Computed values

Crystal & Space group & Method & Remark & Result \\
\hline
V$_{4}$LuLi$_{3}$O$_{12}$ & P1, #1 & PBE+U & - & cell volume V 200.0 Å³; number of formula units Z 1 \\
HgTlSbBr$_{6}$ & P312, #149 & r2SCAN & - & cell volume V 328.4 Å³; number of formula units Z 1 \\
LiNaSb$_{2}$O$_{6}$ & C2/m, #12 & HSE06 & - & cell volume (20 atoms) 275.2 Å³ \\
Fe$_{5}$Ti$_{3}$P$_{4}$ & Pm, #6 & PBE & - & cell volume V (Z = 1) 142.1 Å³; volume per atom 11.84 Å³ \\
SrAu2Sn & Pnma & r2SCAN & - & volume of the unit cell (Z = 4) 400.5 Å³; volume per atom 25.03 Å³ \\
Ga$_{2}$Zn$_{13}$O$_{16}$ & I4/mmm, #139 & r2SCAN & - & conventional cell volume 618.1 Å³; number of atoms in the cell 62 \\
Pb$_{2}$Si$_{4}$C$_{3}$Ge$_{3}$ & P3m1, #156 & optB88-vdW & - & unit cell volume (Z = 1) 225.9 Å³ \\
CdAgLaSb$_{2}$ & P3m1, #156 & r2SCAN & - & volume of the conventional unit cell 143.7 Å³; number of atoms in the cell 5; volume per atom 28.73 Å³ \\
Al$_{2}$InNP$_{2}$ & P3m1, #156 & PBEsol+D3(BJ) & - & unit-cell volume (Z = 1) 107.8 Å³; volume per atom 17.96 Å³ \\
HfCdAg$_{2}$Se$_{2}$Te$_{2}$ & Fmm2, #42 & HSE06 & - & volume of the conventional unit cell (32 atoms) 993.0 Å³ \\
Ta2MnS2Se4 & P3m1 & r2SCAN+rVV10 & doubtful: the cells may be in different spin or electronic states, so their differences needn't come from the stated change & unit-cell volume (Z = 1) 195.7 Å³; volume per atom 21.74 Å³ \\
Mo$_{2}$Cu$_{2}$O$_{7}$ & P$\bar{1}$, #2 & r2SCAN & - & volume of the conventional unit cell (Z = 2) 268.8 Å³; volume per atom 12.22 Å³ \\
Ga$_{6}$Ni$_{2}$ZrHf$_{3}$ & R3m, #160 & SevenNet-0 (machine-learned potential) & - & unit cell volume (hexagonal axes) 577.6 Å³; number of formula units Z 3 \\
Pt$_{14}$RhSb & Cmmm, #65 & r2SCAN & - & unit cell volume (32 atoms) 502.1 Å³ \\
TiPbO$_{2}$Se & P4/mmm, #123 & r2SCAN & - & cell volume 82.49 Å³; number of formula units Z 1 \\
Ag$_{3}$YC & Pm$\bar{3}$m, #221 & PBEsol & - & volume of the conventional unit cell 85.11 Å³; number of atoms in the cell 5 \\
Sc$_{3}$LaS$_{6}$ & C2/m, #12 & r2SCAN & - & volume of the unit cell (Z = 2) 486.8 Å³ \\
CsScS2 & P63/mmc & vdW-DF3-opt2 & - & unit-cell volume (8 atoms) 201.4 Å³; volume per atom 25.17 Å³ \\
Al$_{2}$SSe$_{2}$ & Imm2, #44 & PET-OMAD-S+D3(BJ) (machine-learned potential) & - & cell volume V 222.9 Å³; number of atoms in the cell 10 \\
Ga$_{6}$Ti$_{18}$CsC$_{9}$O$_{6}$ & P$\bar{3}$1m, #162 & r2SCAN & - & volume of the unit cell 553.6 Å³; number of atoms in the cell 40 \\
Nb2MoRu & P4/mmm & r2SCAN+rVV10 & - & unit cell volume 64.61 Å³; number of atoms in the cell 4; volume per atom 16.15 Å³ \\
CoSCl & C2/m, #12 & r2SCAN+rVV10 & - & cell volume 210.1 Å³; number of atoms in the cell 12; volume per atom 17.51 Å³ \\
α-lithium metagallate & - & PBEsol & - & cell volume (hexagonal axes, 12 atoms) 106.0 Å³ \\
ScHfO2 & P63/mmc & HSE06 & - & cell volume 90.56 Å³; number of formula units Z 2 \\
Ni$_{2}$Ta$_{2}$Y & I4/mmm, #139 & PBEsol & - & conventional cell volume 175.3 Å³; number of atoms in the cell 10 \\
SnCuAgTe$_{3}$ & P2$_{1}$/m, #11 & r2SCAN+rVV10 & - & conventional cell volume 312.5 Å³; number of atoms in the cell 12 \\
AgNi$_{3}$Ti$_{8}$ & P4/mmm, #123 & PET-OMat-S (machine-learned potential) & - & volume of the unit cell 184.0 Å³; number of formula units Z 1 \\
B2 RuZr & - & r2SCAN & - & unit cell volume 34.66 Å³; number of atoms in the cell 2 \\
InTe & P63/mmc & PBE+D3(BJ) & - & unit cell volume 283.4 Å³; number of formula units Z 4; volume per atom 35.43 Å³ \\
germanium-IV & - & r2SCAN & - & volume of the conventional unit cell (16 atoms) 338.1 Å³; volume per atom 21.13 Å³ \\
AgPd$_{3}$Te & P2$_{1}$/m, #11 & r2SCAN & - & unit cell volume (Z = 2) 171.7 Å³; volume per atom 17.17 Å³ \\
CoCdTe$_{2}$ & R3m, #160 & PBEsol & not the ground state & unit cell volume (hexagonal axes) 330.0 Å³; number of formula units Z 3 \\